{"formula": "La3BiNTe", "sg": "P2_1/m, #11", "xc": "r2SCAN+rVV10", "reflectance (450 nm) [%]": 31, "reflectance (550 nm) [%]": 31, "reflectance (633 nm) [%]": 30, "reflectance (650 nm) [%]": 30}
{"formula": "CrFe4", "sg": "Fmmm", "xc": "r2SCAN", "reflectance (450 nm) [%]": 55, "reflectance (550 nm) [%]": 57, "reflectance (633 nm) [%]": 58, "reflectance (650 nm) [%]": 59}
{"formula": "CaPd2P2", "sg": "I4/mmm, #139", "xc": "r2SCAN", "reflectance (450 nm) [%]": 39, "reflectance (550 nm) [%]": 43, "reflectance (633 nm) [%]": 41, "reflectance (650 nm) [%]": 40}
{"formula": "Sc3AuSi3", "sg": "C2/m, #12", "xc": "r2SCAN", "reflectance (450 nm) [%]": 48, "reflectance (550 nm) [%]": 48, "reflectance (633 nm) [%]": 46, "reflectance (650 nm) [%]": 46}
{"formula": "HfRhSi2", "sg": "Cmcm, #63", "xc": "r2SCAN", "reflectance (450 nm) [%]": 48, "reflectance (550 nm) [%]": 51, "reflectance (633 nm) [%]": 52, "reflectance (650 nm) [%]": 53}
{"formula": "Fe2AlGe", "sg": "Fm-3m, #225", "xc": "r2SCAN", "reflectance (450 nm) [%]": 46, "reflectance (550 nm) [%]": 50, "reflectance (633 nm) [%]": 51, "reflectance (650 nm) [%]": 50}
{"formula": "Nb2Zn", "sg": "P4_2/mnm, #136", "xc": "r2SCAN", "reflectance (450 nm) [%]": 56, "reflectance (550 nm) [%]": 63, "reflectance (633 nm) [%]": 66, "reflectance (650 nm) [%]": 67}
{"formula": "MgPd2Au", "sg": "Fm-3m, #225", "xc": "r2SCAN", "reflectance (450 nm) [%]": 54, "reflectance (550 nm) [%]": 56, "reflectance (633 nm) [%]": 62, "reflectance (650 nm) [%]": 64}
{"formula": "Zr4MoNi", "sg": "F-43m, #216", "xc": "r2SCAN", "reflectance (450 nm) [%]": 55, "reflectance (550 nm) [%]": 55, "reflectance (633 nm) [%]": 58, "reflectance (650 nm) [%]": 59}
{"formula": "CrSeS", "sg": "R3m, #160", "xc": "r2SCAN+rVV10", "reflectance (450 nm) [%]": 41, "reflectance (550 nm) [%]": 33, "reflectance (633 nm) [%]": 27, "reflectance (650 nm) [%]": 27}
{"formula": "PdCu2Zn", "sg": "P4/mmm, #123", "xc": "r2SCAN", "reflectance (450 nm) [%]": 60, "reflectance (550 nm) [%]": 65, "reflectance (633 nm) [%]": 71, "reflectance (650 nm) [%]": 71}
{"formula": "La2Pd3InAl4", "sg": "P-4m2, #115", "xc": "r2SCAN", "reflectance (450 nm) [%]": 50, "reflectance (550 nm) [%]": 56, "reflectance (633 nm) [%]": 53, "reflectance (650 nm) [%]": 53}
{"formula": "SrAg4Au", "sg": "F-43m, #216", "xc": "r2SCAN", "reflectance (450 nm) [%]": 57, "reflectance (550 nm) [%]": 64, "reflectance (633 nm) [%]": 69, "reflectance (650 nm) [%]": 69}
{"formula": "Co2RuIr", "sg": "I-4m2, #119", "xc": "r2SCAN", "reflectance (450 nm) [%]": 72, "reflectance (550 nm) [%]": 66, "reflectance (633 nm) [%]": 65, "reflectance (650 nm) [%]": 65}
{"formula": "TiCr2B2", "sg": "I4/mmm, #139", "xc": "r2SCAN", "reflectance (450 nm) [%]": 58, "reflectance (550 nm) [%]": 57, "reflectance (633 nm) [%]": 59, "reflectance (650 nm) [%]": 59}
{"formula": "CaAu4Ge", "sg": "Pmma, #51", "xc": "r2SCAN", "reflectance (450 nm) [%]": 55, "reflectance (550 nm) [%]": 57, "reflectance (633 nm) [%]": 55, "reflectance (650 nm) [%]": 56}
{"formula": "LiCa2Rh3", "sg": "R-3m", "xc": "r2SCAN", "reflectance (450 nm) [%]": 59, "reflectance (550 nm) [%]": 62, "reflectance (633 nm) [%]": 58, "reflectance (650 nm) [%]": 59}
{"formula": "BiTi2Se6", "sg": "C2/m, #12", "xc": "r2SCAN+rVV10", "reflectance (450 nm) [%]": 32, "reflectance (550 nm) [%]": 38, "reflectance (633 nm) [%]": 39, "reflectance (650 nm) [%]": 40}
{"formula": "CaLaPt2", "sg": "Fm-3m, #225", "xc": "r2SCAN", "reflectance (450 nm) [%]": 43, "reflectance (550 nm) [%]": 53, "reflectance (633 nm) [%]": 53, "reflectance (650 nm) [%]": 53}
{"formula": "Zn7Al3", "sg": "C2/m, #12", "xc": "r2SCAN", "reflectance (450 nm) [%]": 81, "reflectance (550 nm) [%]": 72, "reflectance (633 nm) [%]": 89, "reflectance (650 nm) [%]": 92}
{"formula": "Sr3Zn2Al9", "sg": "Immm, #71", "xc": "r2SCAN", "reflectance (450 nm) [%]": 64, "reflectance (550 nm) [%]": 63, "reflectance (633 nm) [%]": 63, "reflectance (650 nm) [%]": 62}
{"formula": "LaAu2GaAl", "sg": "P4/nmm, #129", "xc": "r2SCAN", "reflectance (450 nm) [%]": 49, "reflectance (550 nm) [%]": 57, "reflectance (633 nm) [%]": 59, "reflectance (650 nm) [%]": 60}
{"formula": "AgPdTe", "sg": "P4/nmm", "xc": "r2SCAN", "reflectance (450 nm) [%]": 46, "reflectance (550 nm) [%]": 30, "reflectance (633 nm) [%]": 19, "reflectance (650 nm) [%]": 17}
{"formula": "Sc4Rh2PdGa", "sg": "R-3m, #166", "xc": "r2SCAN", "reflectance (450 nm) [%]": 31, "reflectance (550 nm) [%]": 33, "reflectance (633 nm) [%]": 44, "reflectance (650 nm) [%]": 48}